First-principles data

Formula & Space group & System & Method & Remark & Result \\
\hline
Zr2PdSi2 & C2/m & - & WC & - & calculated band gap 0.0 eV \\
Ti2NiPd9 & P4/mmm & - & DFT (r2SCAN) & - & atomic volume 15 Å^3/atom \\
rhombohedral LiCa₃OsO₆ & R-3c & neutral missing Li atom, at the Li-rich extreme & DFT (r2SCAN) & - & unrelaxed defect formation energy 3.63 eV \\
CsRu8Si6As2 & P4/mmm & - & DFT (r2SCAN) & - & atomic volume 16 Å^3/atom \\
BaSb3 & C2/m & - & optB86b-vdW & - & net spin moment 0.0 μ_B/atom \\
rhombohedral Mg₂BrCl₃ & R-3m & - & r²SCAN+rVV10 & - & absolute value of the nuclear quadrupole coupling constant of chlorine 5.17 MHz; highest pure quadrupole resonance frequency of chlorine 2.64 MHz \\
SrBi2O6 & P-31m & interstitial Bi & hybrid DFT (HSE06) & - & (+3/+2) thermodynamic transition level above the valence band edge 2.06 eV; (+3/+2) thermodynamic transition level below the conduction band edge 0.71 eV; (+2/+1) thermodynamic transition level above the valence band edge 2.07 eV; (+2/+1) thermodynamic transition level below the conduction band edge 0.70 eV; (+1/0) thermodynamic transition level above the valence band edge 2.72 eV; (+1/0) thermodynamic transition level below the conduction band edge 0.05 eV \\
monoclinic Ba₃Rh₂Au₂ & C2/m & - & DFT (r2SCAN) & metallic, and in good metals electrons carry most of the heat & bulk-to-shear modulus ratio 2.36; speed of sound (longitudinal) 2.84 km/s; transverse elastic wave velocity vt 1.48 km/s; average acoustic velocity 1.65 km/s; Debye temperature 158 K; minimum lattice thermal conductivity κ_min 0.33 W/m·K \\
monoclinic Ba₂CuPO & P2₁/m & for T = 300 K & DFT (r2SCAN) & - & phonon thermal conductivity (κph) 2.6 W/m·K; phonon thermal conductivity of the isotopically pure crystal 2.6 W/m·K; lattice thermal conductivity including grain-boundary scattering (100 nm grains) 1.7 W/m·K; thermal diffusivity of the lattice 1.6 mm²/s; isochoric volumetric heat capacity 1.65 MJ/(m³ K); anharmonic phonon line width in % of frequency (heat-capacity-weighted average) 4.4 \\
AgInTeS & Cc & electrons & HSE06 + spin-orbit coupling & - & S at carrier concentration 1e+18 cm⁻³ and T = 300 K -232 μV/K; S at carrier concentration 1e+19 cm⁻³ and T = 300 K -82 μV/K; S at carrier concentration 1e+20 cm⁻³ and T = 300 K -23 μV/K \\
PdAuBi3 & Pm & - & r²SCAN+rVV10 & - & atomic volume 25 Å^3/atom \\
rhombohedral ZrNb₇ & R-3m & - & DFT (r2SCAN) & - & shear modulus 19.2 GPa; Young's modulus 55.3 GPa; transverse contraction ratio 0.44; calculated density 8.29 g/cm³; inverse volume compressibility 158 GPa; universal anisotropy index A^U 4.0 \\